Simulation summary

Formula	Space group	Method	Density of states at the Fermi level [per eV per atom]
tetragonal Pd7InS2	I4/mmm	r2SCAN	0.59